First-principles data

Crystal, Symmetry, Case, Functional, Work function [eV]
Ca₇Bi₃O₂, No. 65, (010) facet, r2SCAN+rVV10, 2.21